SrAuScTe3 (space group P2_1/m), p-type transport; HSE06+SOC; maximum power factor divided by relaxation time at 300 K: 3.2 ×10¹⁰ W/(m K² s); maximum power factor divided by relaxation time at 600 K: 8.5 ×10¹⁰ W/(m K² s); maximum power factor divided by relaxation time at 900 K: 15 ×10¹⁰ W/(m K² s)
Ag4(SO4)Te (space group P213), electrons; r2SCAN+SOC; maximum power factor divided by relaxation time at 300 K: 2.3 ×10¹⁰ W/(m K² s); maximum power factor divided by relaxation time at 600 K: 6.3 ×10¹⁰ W/(m K² s); maximum power factor divided by relaxation time at 900 K: 11 ×10¹⁰ W/(m K² s)
monoclinic TbO(OH), negative charge carriers (e⁻); HSE; peak thermoelectric power factor per relaxation time at 600 K for a thermopower magnitude of 100 μV/K or more: 7.7 ×10¹⁰ W/(m K² s); peak thermoelectric power factor per relaxation time at 900 K for a thermopower magnitude of 100 μV/K or more: 14 ×10¹⁰ W/(m K² s)
pyrite-type PdSb2, p-type transport; HSE06+SOC; maximum power factor divided by relaxation time at 300 K: 7.6 ×10¹⁰ W/(m K² s); maximum power factor divided by relaxation time at 600 K: 18 ×10¹⁰ W/(m K² s); maximum power factor divided by relaxation time at 900 K: 22 ×10¹⁰ W/(m K² s)
Ba2YInS5 (space group Cmc2_1), p-type transport; HSE06+SOC; maximum power factor divided by relaxation time at 300 K: 5.4 ×10¹⁰ W/(m K² s); maximum power factor divided by relaxation time at 600 K: 15 ×10¹⁰ W/(m K² s); maximum power factor divided by relaxation time at 900 K: 22 ×10¹⁰ W/(m K² s)
CaNiO3 (space group P6_3mc), negative charge carriers (e⁻); r2SCAN+U+SOC; maximum power factor divided by relaxation time at 300 K: 26 ×10¹⁰ W/(m K² s); maximum power factor divided by relaxation time at 600 K: 36 ×10¹⁰ W/(m K² s); maximum power factor divided by relaxation time at 900 K: 36 ×10¹⁰ W/(m K² s)
LiInSiO4 (space group Pnma), electrons; HSE06+SOC; maximum power factor divided by relaxation time at 300 K: 2.7 ×10¹⁰ W/(m K² s); maximum power factor divided by relaxation time at 600 K: 7.5 ×10¹⁰ W/(m K² s); maximum power factor divided by relaxation time at 900 K: 14 ×10¹⁰ W/(m K² s)
CaHf(PO4)2 (space group C2/m), negative charge carriers (e⁻); r2SCAN+SOC; maximum power factor divided by relaxation time at 300 K: 5.3 ×10¹⁰ W/(m K² s); maximum power factor divided by relaxation time at 600 K: 15 ×10¹⁰ W/(m K² s); maximum power factor divided by relaxation time at 900 K: 22 ×10¹⁰ W/(m K² s)
Hg(NH2)Cl (space group Pmma), p-type transport; r2SCAN+SOC; maximum power factor divided by relaxation time at 300 K: 13 ×10¹⁰ W/(m K² s); maximum power factor divided by relaxation time at 600 K: 32 ×10¹⁰ W/(m K² s); maximum power factor divided by relaxation time at 900 K: 48 ×10¹⁰ W/(m K² s)
NbS3-I (space group P-1), electrons; r2SCAN+SOC (remark: The undoped crystal's own electrons and holes change the coefficient by 10 μV/K or more up to 10¹⁹ per cm³ at 600 K and up to 10²⁰ at 900 K, and the second set's often at heavier doping and lower temperature too. Those values hang on the gap, and on giving electrons and holes the same relaxation time. r2SCAN usually makes a gap too narrow. HSE06 gives these bands a gap of 1.09 eV); peak thermoelectric power factor per relaxation time at 300 K for a thermopower magnitude of 100 μV/K or more: 8.4 ×10¹⁰ W/(m K² s)
Zn2In2S5 (space group R3m), holes; HSE06+SOC; maximum power factor divided by relaxation time at 300 K: 6.9 ×10¹⁰ W/(m K² s); maximum power factor divided by relaxation time at 600 K: 14 ×10¹⁰ W/(m K² s); maximum power factor divided by relaxation time at 900 K: 20 ×10¹⁰ W/(m K² s)
PrBO3 (space group Pnma), holes; r2SCAN+SOC; maximum power factor divided by relaxation time at 300 K: 15 ×10¹⁰ W/(m K² s); maximum power factor divided by relaxation time at 600 K: 32 ×10¹⁰ W/(m K² s); maximum power factor divided by relaxation time at 900 K: 43 ×10¹⁰ W/(m K² s)
La5GaTe8 (space group I-4), negative charge carriers (e⁻); HSE06+SOC; peak thermoelectric power factor per relaxation time at 300 K for a thermopower magnitude of 100 μV/K or more: 2.6 ×10¹⁰ W/(m K² s)
LaCuOSe (space group P4/nmm), negative charge carriers (e⁻); r2SCAN+SOC; peak thermoelectric power factor per relaxation time at 600 K for a thermopower magnitude of 100 μV/K or more: 12 ×10¹⁰ W/(m K² s)
Ba(AsF6)F (space group P-1), p-type transport; HSE06+SOC; maximum power factor divided by relaxation time at 300 K: 13 ×10¹⁰ W/(m K² s); maximum power factor divided by relaxation time at 600 K: 15 ×10¹⁰ W/(m K² s); maximum power factor divided by relaxation time at 900 K: 16 ×10¹⁰ W/(m K² s)
ordered Mg0.5Cd0.5O (space group Cm), p-type transport; HSE06+SOC; maximum power factor divided by relaxation time at 300 K: 16 ×10¹⁰ W/(m K² s); maximum power factor divided by relaxation time at 600 K: 23 ×10¹⁰ W/(m K² s); maximum power factor divided by relaxation time at 900 K: 30 ×10¹⁰ W/(m K² s)